Y2O2(O2) (C2/m, no. 12); r²SCAN+rVV10; unit cell volume 153.2 Å³; number of atoms in the cell 12; volume per atom 12.77 Å³
NaAgYInI6 (R3, no. 146); r2SCAN; cell volume V (hexagonal axes, Z = 3) 1198 Å³